| Compound | Space group | Method | Average effective mass of holes [m0] |
|---|---|---|---|
| GeTe3I2 | P-3m1 | r²SCAN+D4, averaged at 300 K | 0.79 |